First-principles data

According to LAK, Ti2Pb (Cmcm) has a theoretical band-gap energy of 0.00 eV.
At the HSE06 hybrid DFT level, Eu2TcH6 (Fm-3m, #225) shows a theoretical band-gap energy of 0.85 eV.
According to DD-RSH-CAM with spin-orbit coupling, cadmoselite (CdSe) (r2SCAN+rVV10 optimized structure) has a theoretical band-gap energy of 1.97 eV. In experiments on it, the band gap is 1.74 eV (300 K).
At the HSE06 hybrid DFT level, MnCu3N (Pm-3m, #221) shows a theoretical band-gap energy of 0.00 eV.